DFT results

tetragonal Mn2AsCl [P4mm] by LDA → total spin moment per formula unit 0.00 μB
Au(NO2)(NO3)4 [P21/c] by HSE06+D3 → net magnetic moment 0.00 μB/formula unit